First-principles data

* Al4Se3SH4 (space group P1): rVV10 conventional cell volume (12 atoms) 250.0 Å³
* distorted 1T-NbTe2: SevenNet-l3i5 (machine-learned potential) conventional cell volume (Z = 6) 514.7 Å³
* NiInGaO4 (nickel indium gallium oxide) (space group C2/c): r²SCAN+U conventional cell volume (56 atoms) 639.5 Å³
* BeCdGe2P4 (space group I-4): r²SCAN+rVV10 conventional cell volume 315.4 Å³, number of formula units Z 2, volume per atom 19.71 Å³
* Mg3Ge2H6Cl8 (space group P-3): r²SCAN+rVV10 conventional cell volume 402.6 Å³, number of atoms in the cell 19
* bcc V: PBEsol conventional cell volume 26.09 Å³, number of atoms in the cell 2
* LiMnN2 (lithium manganese nitride) (space group I-42d): r2SCAN conventional cell volume (16 atoms) 170.4 Å³
* intermetallic Ti3Mo2 (space group R-3m): HSE06 conventional cell volume (hexagonal axes) 242.6 Å³, number of atoms in the cell 15
* B3N2As (space group I-4m2): PET-OMat-S+D3(BJ) (machine-learned potential) conventional cell volume 96.67 Å³, number of formula units Z 2
* WMo5 (space group P2/m): PET-OMat-S (machine-learned potential) conventional cell volume (Z = 1) 95.12 Å³
* V2OCl4 (space group P-1): r²SCAN+U+rVV10 conventional cell volume (Z = 2) 286.4 Å³
* hexagonal Mg3BN3: HSE06 conventional cell volume 173.2 Å³, number of formula units Z 2
* ZrPd6Si4 (space group P-6m2): r2SCAN conventional cell volume 164.1 Å³, number of atoms in the cell 11
* intermetallic Nd2Co2Ga (space group Immm): r2SCAN conventional cell volume (10 atoms) 203.0 Å³
* TaMoN (tantalum molybdenum nitride) (space group P4/nmm): PET-OMAD-S (machine-learned potential) conventional cell volume (6 atoms) 72.74 Å³
* ordered Zr0.5Ti0.5O2 (space group C2/m): rigid-ion Morse (force field) conventional cell volume 308.1 Å³, number of atoms in the cell 24
* intermetallic Rh5Zn (space group Cmmm): r2SCAN conventional cell volume 164.4 Å³, number of formula units Z 2, volume per atom 13.70 Å³
* PtCuBe2 (space group P4/mmm): PBEsol conventional cell volume 41.96 Å³, number of atoms in the cell 4
* intermetallic LiPtIn2 (space group Fm-3m): PBEsol conventional cell volume (16 atoms) 275.4 Å³, volume per atom 17.22 Å³
* Pd2LiAg3H4 (palladium lithium silver hydride) (space group Amm2): PBEsol conventional cell volume (20 atoms) 212.3 Å³, volume per atom 10.61 Å³
* NiCrF7 (nickel chromium fluoride) (space group I4/m): r²SCAN+U+rVV10 conventional cell volume (Z = 8) 831.6 Å³
* intermetallic Sc2HfIr2 (space group P-3m1): PET-MAD-S 1.6 (machine-learned potential) conventional cell volume (5 atoms) 99.16 Å³, volume per atom 19.83 Å³
* GeTiO4 (space group Cmmm): PBEsol conventional cell volume (Z = 2) 119.1 Å³, volume per atom 9.929 Å³
* intermetallic AgCuBi (space group I4mm): r2SCAN conventional cell volume (6 atoms) 119.8 Å³, volume per atom 19.97 Å³